DFT results

formula, symmetry, functional, result
LiBe2Ge2, "P4/nmm, #129", PET-MAD-S 1.6 (machine-learned potential), cell volume V 144.4 Å³; number of formula units Z 2
LuPaO4, I41/amd, r²SCAN, unit cell volume 301.0 Å³; number of atoms in the cell 24